| Formula | Symmetry | Functional | Remark | Result |
|---|---|---|---|---|
| CaRuO5 | P21/c | r2SCAN | - | cell volume (Z = 8) 765.5 Å³ |
| TbYbS3 | Cmcm | r2SCAN | - | volume of the unit cell (20 atoms) 447.0 Å³; volume per atom 22.35 Å³ |
| BaAl2V2O8 | P-3 | SevenNet-l3i5 (machine-learned potential) | - | cell volume (Z = 1) 217.3 Å³; volume per atom 16.72 Å³ |
| KInO2 | R-3m | r²SCAN+D4 | - | volume of the unit cell (hexagonal axes) 172.4 Å³; number of atoms in the cell 12 |
| Na2FeNbO6 | R3 | PBE | - | unit cell volume (hexagonal axes) 369.0 Å³; number of atoms in the cell 30; volume per atom 12.30 Å³ |
| Fe2TiO4 | Imma | r²SCAN0 | - | cell volume V (Z = 4) 306.6 Å³ |
| CaGaSnH | P3m1 | PBE | - | volume of the unit cell 83.01 Å³; number of formula units Z 1; volume per atom 20.75 Å³ |
| HfZrSi2O8 | Pm | SevenNet-0 (machine-learned potential) | - | unit cell volume 132.6 Å³; number of formula units Z 1; volume per atom 11.05 Å³ |
| LaPtP | I41md | PBEsol | - | conventional cell volume (Z = 4) 247.1 Å³; volume per atom 20.59 Å³ |
| NpN | Fm-3m | r2SCAN | doubtful | cell volume (8 atoms) 121.7 Å³ |
| SnSiGe2 | P3m1 | GFN1-xTB (tight binding) | - | unit cell volume 306.0 Å³; number of atoms in the cell 12 |
| Te | P3121 | r2SCAN | - | conventional cell volume 108.5 Å³; number of atoms in the cell 3 |
| Na4Ag2PSb | Amm2 | r2SCAN | - | cell volume V 382.1 Å³; number of formula units Z 2; volume per atom 23.88 Å³ |
| Cu2AlInO4 | R-3m | CAM-B3LYP | - | unit-cell volume (hexagonal axes) 570.1 Å³; number of formula units Z 6; volume per atom 11.88 Å³ |
| Ti3Te | Pm-3m | r²SCAN+SOC | - | unit cell volume (Z = 1) 70.35 Å³ |
| HgMg3S3Te | P3m1 | PET-MAD-S 1.6+D3(BJ) (machine-learned potential) | - | volume of the unit cell 204.8 Å³; number of formula units Z 1; volume per atom 25.60 Å³ |
| CoPdSi4 | P4/mmm | r2SCAN | - | unit-cell volume (Z = 1) 84.09 Å³; volume per atom 14.01 Å³ |
| Al2Cu | I4/mmm | EAM (force field) | - | volume of the conventional unit cell 80.60 Å³; number of formula units Z 2 |
| MnPt7 | Fm-3m | r2SCAN | - | conventional cell volume (Z = 4) 485.4 Å³ |
| Sr5Pt2Sn | I4/mcm | PBEsol | - | unit cell volume 1007 Å³; number of atoms in the cell 32; volume per atom 31.46 Å³ |
| TiPd5Si | P4/mmm | r2SCAN | - | unit cell volume 104.5 Å³; number of formula units Z 1 |
| cubic BaTiO3 | - | r2SCAN | - | conventional cell volume (5 atoms) 63.88 Å³; volume per atom 12.78 Å³ |
| La7Ru2Sn2 | Imm2 | r2SCAN | - | cell volume 678.9 Å³; number of atoms in the cell 22 |
| Cs2Zn3GeSb4 | C222 | r2SCAN | - | cell volume (Z = 2) 633.4 Å³ |
| Ti2VSi2Ge | Cmmm | PET-OMat-S (machine-learned potential) | - | cell volume V (Z = 2) 175.3 Å³ |
| Pd3Se2 | R32 | r2SCAN | - | conventional cell volume (hexagonal axes) 283.6 Å³; number of formula units Z 3 |
| FeTiTaO6 | P42nm | r²SCAN+U | - | unit-cell volume 196.2 Å³; number of atoms in the cell 18 |
| SrHf4N5 | I4/m | r2SCAN | - | unit cell volume (20 atoms) 250.2 Å³ |
| HfAu5Zn4 | P4/mmm | MACE-MPA-0 (machine-learned potential) | - | unit cell volume 168.5 Å³; number of formula units Z 1; volume per atom 16.85 Å³ |
| SrAsH | R3m | vdW-DF-cx | - | unit cell volume (hexagonal axes, 9 atoms) 196.4 Å³ |
| Nb2CS2 | R-3m | r2SCAN | - | conventional cell volume (hexagonal axes) 247.2 Å³; number of atoms in the cell 15 |
| TiNF | P4/nmm | r²SCAN+D4 | - | unit cell volume 67.98 Å³; number of formula units Z 2 |